rev-vdW-DF2 gives rhombohedral La2Te2S (R-3m) a unit cell volume (hexagonal axes, 15 atoms) of 521.3 Å³.
MACE-MPA-0 (machine-learned potential) predicts that BaSrZr2O6 (Fm-3m) has a unit cell volume (40 atoms) of 604.1 Å³.
r²SCAN+rVV10 predicts that monoclinic C13H10ClI2N (C2/c) has a unit cell volume of 1349 Å³ and a number of formula units Z of 4.
PBEsol gives tetragonal potassium tetrabromoplatinate(II) (K2PtBr4) (P4/mmm) a unit cell volume of 232.0 Å³, a number of formula units Z of 1 and a volume per atom of 33.15 Å³.